Calculated properties

DFT-r2SCAN gives CGa₂Mn₆ (P4/mmm, no. 123) a theoretical density of 6.69 g/cm3, a formation energy ΔE_cp relative to the most competing phases of 1 meV/atom, a cohesive energy E_c of 3.79 eV per atom and a density of states at the Fermi level of 0.50 per eV per atom.